| Formula | Space group | System | Method | Average κ_lat (r2SCAN+U, 300 K) [W m-1 K-1] | Smallest principal value of the lattice thermal conductivity tensor at 300 K from the Boltzmann transport equation with r²SCAN+U [W m-1 K-1] | Ratio of κph along the most conductive direction to that along the least conductive (300 K, Boltzmann equation, r²SCAN+U) | r2SCAN+U BTE mode-averaged phonon linewidth normalized by frequency at 300 K [%] | Relative contribution of phonon coherences to the lattice thermal conductivity at 300 K (BTE, r2SCAN+U) [%] |
|---|---|---|---|---|---|---|---|---|
| LiLuMo3O8 | P63mc | temperature: 300 | Boltzmann equation in r2SCAN+U | 7.40 | 5.23 | 1.62 | 1.18 | 3.61 |